Computed values

Compound & Space group & Method & Result \\
\hline
monoclinic radium palladium vanadium oxide (Ra$_2$PdV$_2$O$_8$) & C2/m & DFT (r2SCAN) & cell volume V 482.6 Å³; number of atoms in the cell 26 \\
NaBC & P63/mmc & r2SCAN+rVV10 & volume of the conventional unit cell 56.40 Å³; number of formula units Z 2 \\
diamond-cubic Ge & Fd$\bar{3}$m & DFT (r2SCAN) & unit cell volume 182.8 Å³; number of atoms in the cell 8; volume per atom 22.85 Å³ \\
kesterite Cu$_2$ZnSnSe$_4$ & I$\bar{4}$ & PET-OMAD-S+D3(BJ) (machine-learned potential) & cell volume (16 atoms) 349.8 Å³ \\
tetragonal O6 Se1 Sr2 Zn1 & I4/mcm & DFT (r2SCAN) & volume of the unit cell 561.6 Å³; number of atoms in the cell 40 \\
triclinic Br1 I5 Li1 Na2 Y1 & P1 & PET-OMat-S (machine-learned potential) & cell volume V (Z = 1) 385.6 Å³ \\
trigonal Al3 B1 N2 P2 & P3m1 & r2SCAN+SOC & cell volume 114.0 Å³; number of atoms in the cell 8 \\
MgPtGa & P-6m2 & SCAN+rVV10 & volume of the unit cell (3 atoms) 47.24 Å³; volume per atom 15.75 Å³ \\
orthorhombic lead tin sulfide (PbSnS$_2$) & Amm2 & DFT (LDA) & cell volume V 186.6 Å³; number of atoms in the cell 8 \\
orthorhombic Ga1 O4 P1 & C222$_1$ & r2SCAN+D3(BJ)-ATM & volume of the unit cell (24 atoms) 324.4 Å³ \\
trigonal Cd1 Pb5 S5 Se1 & P3m1 & MACE-MPA-0 (machine-learned potential) & cell volume (12 atoms) 318.9 Å³; volume per atom 26.57 Å³ \\
Cd2SSe & R-3m & PET-OMat-S (machine-learned potential) & volume of the unit cell (hexagonal axes) 267.2 Å³; number of atoms in the cell 12 \\
orthorhombic iridium palladium phosphide (Ir$_5$Pd$_2$P$_3$) & Cmcm & DFT (r2SCAN) & unit cell volume (40 atoms) 578.0 Å³; volume per atom 14.45 Å³ \\
Y2Mg3Cd5 & Amm2 & DFT (r2SCAN) & unit cell volume 484.6 Å³; number of formula units Z 2 \\
Hf4CoAu & P4/mmm & DFT (r2SCAN) & unit cell volume 114.2 Å³; number of atoms in the cell 6 \\
orthorhombic Cr$_5$FeRh$_6$ intermetallic & Immm & DFT (r2SCAN) & cell volume V 323.3 Å³; number of atoms in the cell 24 \\
zinc-blende AlP & F$\bar{4}$3m & DFT (PBEsol) & volume of the conventional unit cell (Z = 4) 163.4 Å³ \\
TaWCSi & C2/m & SCAN & unit-cell volume (Z = 4) 205.2 Å³; volume per atom 12.82 Å³ \\
orthorhombic F1 I1 O1 Sn2 & Ccc2 & DFT (r2SCAN) & volume of the unit cell 450.0 Å³; number of formula units Z 4 \\
hexagonal tin telluride (SnTe$_2$) & P6$_3$mc & r2SCAN+D3(BJ) & unit cell volume 190.1 Å³; number of atoms in the cell 6; volume per atom 31.68 Å³ \\
Ni2ZrO5 & P21/c & r2SCAN+U & unit cell volume (64 atoms) 648.3 Å³ \\
BaSrMg5Ag5 & Pmmm & DFT (r2SCAN) & unit cell volume 288.6 Å³; number of formula units Z 1; volume per atom 24.05 Å³ \\
cubic rubidium europium fluoride (RbEu$_3$F$_{10}$) & Fm$\bar{3}$m & DFT (r2SCAN) & conventional cell volume 1664 Å³; number of formula units Z 8 \\
tetragonal silver mercury gallium telluride (AgHg$_2$GaTe$_4$) & I$\bar{4}$2m & HSE06+D3 & volume of the unit cell 500.8 Å³; number of atoms in the cell 16 \\